First-principles data

r²SCAN run on ZrGeSi in C2/c finished: total spin moment = 0.00 μB per formula unit